Crystal & Space group & Case & Functional & Remark & Result \\
\hline
Cd2S3Se2Zn3 & Imm2, No. 44 & - & DFT-r2SCAN & - & static k value 9.3 \\
Cu4Na2S3 & C2/m, No. 12 & interstitial sodium (Na_i), growth conditions giving the lowest defect formation energy & r2SCAN with HSE06 band edges & further charges may be stable & energy of formation for net charge +1 with the electron chemical potential at the VBM 1.47 eV \\
Co5Pt & P4/mmm, No. 123 & - & DFT-r2SCAN & - & average volume of cobalt atoms by Bader partitioning 10.8 Å³; average volume of platinum atoms by Bader partitioning 16.1 Å³ \\
Heusler InMnNi2 & - & - & DFT-r2SCAN & - & closest Ni–In contact distance 2.61 Å; closest Ni–Mn contact distance 2.61 Å \\
MoS2(0001) [P63/mmc] on top of Si(110) [Fd-3m], fit 3 & - & - & r2SCAN+rVV10 & - & W_sep 0.213 J/m^2; minimum atom–atom distance between film and substrate 2.47 Å; dipole potential step across the interface 0.0288 eV \\
GaAs(110) [F-43m]/GaP(110) [F-43m] & - & - & r2SCAN+rVV10 & - & valence band offset Ev(film) − Ev(substrate) 0.52 eV \\
Cd2O8TcU & Cmmm, No. 65 & - & DFT-r2SCAN & - & E_f -2.02 eV atom⁻¹ \\
Cu2NiPt9 & P4/mmm, No. 123 & - & DFT-r2SCAN & - & Vzz at the Ni nucleus 5.89 ×10²¹ V/m²; asymmetry parameter of the electric field gradient at Ni 0.00; Ni NQCC (absolute value) 23.1 MHz; highest ν_NQR(Ni) 11.5 MHz \\
α-silver aluminate & - & fluorine atom occupying an oxygen lattice site (F_O), in equilibrium with the host's decomposition products & r2SCAN with HSE06 band edges & further charges may be stable & energy of formation for net charge +1 with the electron chemical potential at the VBM -0.08 eV \\
AuCu3Sr4 & Pmm2, No. 25 & - & vdW-DF-cx & - & electronic density of states near the Fermi level (within about 0.2 eV) 0.526 states/eV per atom \\
GeMnPt & P-6m2, No. 187 & - & DFT-r2SCAN & - & absorption cross section per unit volume of a small sphere in water from 400 to 700 nm 14 μm²/μm³; absorption cross section per unit volume of a small sphere in water from 700 to 1350 nm 6.8 μm²/μm³ \\
In4AsP3 & Amm2 & - & HSE06 + SOC & - & a-axis Seebeck coefficient αa (undoped, T = 600 K) -583 μV K⁻¹; a-axis Seebeck coefficient αa (undoped, T = 900 K) -373 μV K⁻¹; Seebeck tensor component Sbb at 600 K without doping -688 μV K⁻¹; Seebeck tensor component Sbb at 900 K without doping -429 μV K⁻¹; intrinsic Seebeck coefficient along the c axis at 600 K -647 μV K⁻¹; intrinsic Seebeck coefficient along the c axis at 900 K -408 μV K⁻¹ \\